hexagonal Sr3RuN3 [P6_3/m] by r2SCAN meta-GGA → principal component of the electric field gradient at the strontium site 6.47 ×10²¹ V/m², quadrupole asymmetry parameter for strontium 0.16, Sr quadrupolar coupling constant C_Q (absolute value) 47.7 MHz, highest-frequency Sr NQR line 7.94 MHz, principal component of the electric field gradient at the ruthenium site 3.72 ×10²¹ V/m², quadrupole asymmetry parameter for ruthenium 0.00
hexagonal RbSr(CO3)F [P-6m2] by r2SCAN meta-GGA → calculated energy band gap 4.77 eV
IrPtB [P21/m] by r2SCAN meta-GGA → mean imaginary part of the interband dielectric function from 800 to 2500 nm 47
rhombohedral tantalum disulphide [R-3m], -1.6% (0001) biaxial strain by DFT-LDA → lowest optical-branch frequency at the BZ center (negative for an imaginary mode) 234.0 1/cm
zinc-blende carborundum, barium at the silicon position (Ba_Si), at the defect's most favorable μ limit by r2SCAN with HSE06 band edges → E_form (E_F at midgap) 9.63 eV
orthorhombic NbNiRuPt [Pmmm] by r2SCAN meta-GGA → size of the spin moment per nickel atom with spin-orbit interaction included 0.50 Bohr magnetons, size of the spin moment per ruthenium atom with spin-orbit interaction included 0.28 Bohr magnetons, total spin magnetization with SOC 0.70 μB per formula unit
orthorhombic CdGa2SnN4 [Pmn2_1] by r2SCAN meta-GGA → r2SCAN-calculated ε_inf 6.72
CuInTe2 [I-42d], -1% biaxial strain in the (110) plane by HSE06 hybrid DFT → lattice strain Δd/d_0 of the (110) planes 0.755 %
trigonal TlAgSnF6 [P312] by r2SCAN meta-GGA → first-order pressure coefficient of the electronic gap 29.2 meV/GPa, calculated dE_g/d ln V -0.55 eV, calculated derivative of the smallest direct gap with respect to ln V -0.80 eV, inverse volume compressibility 18.8 GPa
orthorhombic Ag6Zn5Al [Cmmm] by r2SCAN meta-GGA → elastic tensor component C11 176 GPa, elastic tensor component C12 47.0 GPa, elastic tensor component C13 106 GPa, elastic tensor component C22 176 GPa, elastic tensor component C23 106 GPa, elastic tensor component C33 112 GPa
orthorhombic Ca5Ga2As6 [Pbam], sulfur at the arsenic position (S_As), 4h position, fractional coordinates 0.16, 0.1, 0.5 by r2SCAN with HSE06 band edges (remark: further charges may be stable) → E(+/-) - E_VBM 0.52 eV, E_CBM - E(+/-) 0.18 eV
tetragonal CoNi2AuN [P4/mmm] by r2SCAN meta-GGA → principal component of the electric field gradient at the cobalt site -5.82 ×10²¹ V/m², quadrupole asymmetry parameter for cobalt 0.00, Co quadrupolar coupling constant C_Q (absolute value) 59.1 MHz, highest-frequency Co NQR line 12.7 MHz, principal component of the electric field gradient at the nickel site 5.14 ×10²¹ V/m², quadrupole asymmetry parameter for nickel 0.56
tetragonal PtSnSi [P4/nmm] by r2SCAN+rVV10 → incompressibility 129 GPa
t-aluminum trifluoride by r2SCAN meta-GGA → electron Fröhlich coupling constant 3.29, conduction-band polaron binding energy 269 meV, electron-polaron mass m_pol 1.2 mₑ, Fröhlich α (holes) 9.19, mean energy of the longitudinal polar phonons 78 meV
trigonal Ac3Ni2AlO9 [P-3m1] by r2SCAN+U → N(E_F) with SOC 0.08 per eV per atom
orthorhombic Ti3AuO [Cmcm] by r2SCAN meta-GGA → real part ε_1 of the complex permittivity for 633 nm light -1.7, dielectric loss factor ε″ at 633 nm wavelength 26